First-principles data

## La3Ni2B2N3 (I4/mmm)
r²SCAN results
total magnetic moment per atom: 0.00 Bohr magnetons per atom

## NaIn2Bi intermetallic (P4/mmm, #123)
r²SCAN results
total magnetic moment per atom: 0.00 Bohr magnetons per atom

## Ti8Si (I4/mmm)
r²SCAN results
total magnetic moment per atom: 0.00 Bohr magnetons per atom

## zirconium tin selenide (ZrSnSe3) (R-3, #148)
rev-vdW-DF2 results
total magnetic moment per atom: 0.00 Bohr magnetons per atom

## silver manganese tungsten oxide (Ag2MnWO6) (R3, #146)
r²SCAN results
total magnetic moment per atom: 0.30 Bohr magnetons per atom

## strontium zirconium nitride (SrZrN2) (R-3m, #166)
r²SCAN results
total magnetic moment per atom: 0.00 Bohr magnetons per atom

## lead scandium hafnium oxide (PbSc4Hf2O12) (P1, #1)
r²SCAN results
total magnetic moment per atom: 0.00 Bohr magnetons per atom

## aluminum ruthenium oxide (Al2RuO5) (C2/c, #15)
r²SCAN results
total magnetic moment per atom: 0.00 Bohr magnetons per atom

## cubic BaTiO3
r²SCAN results
total magnetic moment per atom: 0.00 Bohr magnetons per atom

## Nb3Ag5 (P4/mmm)
r²SCAN results
total magnetic moment per atom: 0.00 Bohr magnetons per atom

## Sc5AsSe4 (Immm, #71)
r2SCAN+rVV10 results
total magnetic moment per atom: 0.00 Bohr magnetons per atom

## thallium silver fluoride (TlAg6F12) (R-3, #148)
r²SCAN results
total magnetic moment per atom: 0.16 Bohr magnetons per atom

## Fe2PdAg intermetallic (Pmma, #51)
r²SCAN results
remark: the magnetic order is undecided
total magnetic moment per atom: 1.43 Bohr magnetons per atom

## Zr2Fe3Sn intermetallic (P63/mmc, #194)
r²SCAN results
total magnetic moment per atom: 0.79 Bohr magnetons per atom

## rubidium chromium selenide (RbCr3Se3) (P63/m, #176)
r²SCAN results
total magnetic moment per atom: 0.00 Bohr magnetons per atom

## Tl2CeP2S7 (P21/c, #14)
AM05 results
remark: it relaxed far from the starting structure
total magnetic moment per atom: 0.08 Bohr magnetons per atom

## Nb4Cr2C3P3 (C2/c, #15)
r²SCAN results
total magnetic moment per atom: 0.36 Bohr magnetons per atom

## CaPtSiO5 (Pbam, #55)
r²SCAN results
total magnetic moment per atom: 0.00 Bohr magnetons per atom

## Cr3Al intermetallic (Pm-3n, #223), lattice fixed to that of Cr3Si
AM05 results
total magnetic moment per atom: 0.00 Bohr magnetons per atom

## hafnium chromium boride (HfCrB4) (Cmmm, #65)
r²SCAN results
total magnetic moment per atom: 0.00 Bohr magnetons per atom

## YCoBi2 intermetallic (P4/nmm, #129)
PBEsol results
total magnetic moment per atom: 0.22 Bohr magnetons per atom

## NbMnNi (Imma)
r²SCAN results
total magnetic moment per atom: 0.00 Bohr magnetons per atom

## MnPt8 intermetallic (I4/mmm, #139), shear strain of +2.25% between the [100] and [001] directions
PBEsol results
total magnetic moment per atom: 0.50 Bohr magnetons per atom

## neodymium nickel germanide (NdNi6Ge4) (P-6m2, #187)
r²SCAN results
remark: 4f moments left out
total magnetic moment per atom: 0.00 Bohr magnetons per atom

## LiCuPuSe3 (Cmcm)
r²SCAN results
total magnetic moment per atom: 0.00 Bohr magnetons per atom

## titanium iridium gallium boride (Ti2Ir5GaB2) (P4/mbm, #127)
r²SCAN results
total magnetic moment per atom: 0.00 Bohr magnetons per atom

## Gd3Mg3AuTl2 intermetallic (P-62m, #189)
r²SCAN results
total magnetic moment per atom: 0.00 Bohr magnetons per atom

## titanium tungsten silicide (TiWSi4) (P6422, #181)
r²SCAN results
total magnetic moment per atom: 0.00 Bohr magnetons per atom

## MnCo3 intermetallic (I4/mmm, #139), (100)-oriented surface, slab thickness = 3.5 Å
r²SCAN results
total magnetic moment per atom: 2.40 Bohr magnetons per atom

## cation-ordered orthorhombic ZnTiN2
HSE06 results
total magnetic moment per atom: 0.00 Bohr magnetons per atom

## NiPt9Sn2 intermetallic (P4/mmm, #123)
r²SCAN results
total magnetic moment per atom: 0.19 Bohr magnetons per atom

## yttrium manganese ruthenium silicide (YMnRuSi2) (I-4m2, #119)
r²SCAN results
total magnetic moment per atom: 0.56 Bohr magnetons per atom